[r²SCAN] intermetallic Nb6Ni8Be15 (Fm-3m): unit cell volume = 1211 Å³, number of atoms in the cell = 116